Computed values

monoclinic C4H8CuF2N2O2 [P21/c]; r2SCAN+rVV10; rate of change of the band gap with pressure: -144 meV/GPa; computed band gap volume deformation potential: 2.23 eV; fractional change in magnetic moment per fractional change in volume: 0.11; bulk modulus −V(∂P/∂V): 15.5 GPa
orthorhombic CaReO4Cl·2H2O [Cmcm]; r2SCAN; rate of change of the band gap with pressure: 43.1 meV/GPa; computed band gap volume deformation potential: -1.66 eV; computed volume deformation potential of the minimum direct band gap: -2.30 eV; bulk modulus −V(∂P/∂V): 38.5 GPa
hexagonal BaNdZn3GaO7 [P63mc]; r2SCAN (remark: 4f levels left out); rate of change of the band gap with pressure: 22.7 meV/GPa; computed band gap volume deformation potential: -2.79 eV; computed volume deformation potential of the minimum direct band gap: -2.79 eV; bulk modulus −V(∂P/∂V): 123 GPa
KLiYF5 [P21/c]; r2SCAN; rate of change of the band gap with pressure: 106 meV/GPa; computed band gap volume deformation potential: -5.76 eV; computed volume deformation potential of the minimum direct band gap: -5.87 eV; bulk modulus −V(∂P/∂V): 54.5 GPa
triclinic Cu3ZnF8 [P1]; r2SCAN; rate of change of the band gap with pressure: -22.7 meV/GPa; computed band gap volume deformation potential: 0.76 eV; computed volume deformation potential of the minimum direct band gap: 0.83 eV; fractional change in magnetic moment per fractional change in volume: 0.06; bulk modulus −V(∂P/∂V): 33.4 GPa
rhombohedral LiNbO2 [R3m]; r2SCAN; rate of change of the band gap with pressure: 6.3 meV/GPa; computed band gap volume deformation potential: -0.97 eV; computed volume deformation potential of the minimum direct band gap: -0.97 eV; bulk modulus −V(∂P/∂V): 155 GPa
rhombohedral Ba3AgNbS6 [R-3c]; r2SCAN+rVV10; rate of change of the band gap with pressure: -24.8 meV/GPa; computed band gap volume deformation potential: 1.33 eV; computed volume deformation potential of the minimum direct band gap: 0.97 eV; bulk modulus −V(∂P/∂V): 53.8 GPa
C6H3Cl2OTl [P21/c]; r2SCAN+rVV10; rate of change of the band gap with pressure: -77.2 meV/GPa; computed band gap volume deformation potential: 1.03 eV; computed volume deformation potential of the minimum direct band gap: 0.73 eV; bulk modulus −V(∂P/∂V): 13.3 GPa
triclinic C9H14CdN3NaO10 [P-1]; r2SCAN+rVV10; rate of change of the band gap with pressure: -30.2 meV/GPa; computed band gap volume deformation potential: 0.60 eV; computed volume deformation potential of the minimum direct band gap: 0.08 eV; bulk modulus −V(∂P/∂V): 19.9 GPa
monoclinic CaBi4S7 [Cm]; r2SCAN+rVV10; rate of change of the band gap with pressure: -29.2 meV/GPa; computed band gap volume deformation potential: 1.05 eV; computed volume deformation potential of the minimum direct band gap: 1.42 eV; bulk modulus −V(∂P/∂V): 35.9 GPa
monoclinic LiTl2PaS4 [P2/m]; r2SCAN+rVV10; rate of change of the band gap with pressure: -34.6 meV/GPa; computed band gap volume deformation potential: 1.43 eV; computed volume deformation potential of the minimum direct band gap: 0.88 eV; bulk modulus −V(∂P/∂V): 41.4 GPa
rhombohedral RuSiP3O11 [R-3c]; r2SCAN; rate of change of the band gap with pressure: -8.0 meV/GPa; computed band gap volume deformation potential: 0.46 eV; computed volume deformation potential of the minimum direct band gap: -0.12 eV; fractional change in magnetic moment per fractional change in volume: 0.15; bulk modulus −V(∂P/∂V): 57.5 GPa
anti-K2NiF4-type Ca4Bi2O; r2SCAN+rVV10; rate of change of the band gap with pressure: -32.2 meV/GPa; computed band gap volume deformation potential: 1.64 eV; computed volume deformation potential of the minimum direct band gap: 1.18 eV; bulk modulus −V(∂P/∂V): 51.1 GPa
rhombohedral Lu6IrO12 [R-3]; r2SCAN; rate of change of the band gap with pressure: -11.6 meV/GPa; computed band gap volume deformation potential: 1.91 eV; computed volume deformation potential of the minimum direct band gap: 1.88 eV; fractional change in magnetic moment per fractional change in volume: 0.16; bulk modulus −V(∂P/∂V): 165 GPa
Ag3Rh(PO4)2 [C2/m]; r2SCAN; rate of change of the band gap with pressure: 36.7 meV/GPa; computed band gap volume deformation potential: -4.25 eV; computed volume deformation potential of the minimum direct band gap: -3.40 eV; bulk modulus −V(∂P/∂V): 116 GPa
orthorhombic CaC2O4 [Pmna]; r2SCAN; rate of change of the band gap with pressure: -14.7 meV/GPa; computed band gap volume deformation potential: 0.76 eV; computed volume deformation potential of the minimum direct band gap: 0.73 eV; bulk modulus −V(∂P/∂V): 51.3 GPa
monoclinic YBiI6 [C2]; r2SCAN+rVV10; rate of change of the band gap with pressure: -134 meV/GPa; computed band gap volume deformation potential: 1.54 eV; computed volume deformation potential of the minimum direct band gap: 0.96 eV; bulk modulus −V(∂P/∂V): 11.5 GPa